{"compound": "orthorhombic Mg5Pd6Si", "space_group": "Cmmm", "method": "DFT-r2SCAN", "d_NN(Pd–Si) [Å]": 2.56, "d_NN(Mg–Pd) [Å]": 2.63}
{"compound": "β-silicon nitride", "space_group": "P63/m", "system": "Mg-C pair (MgSi–CSi)", "method": "DFT-r2SCAN", "metastable trap level E_t − E_v (2-/3-) [eV]": 4.34}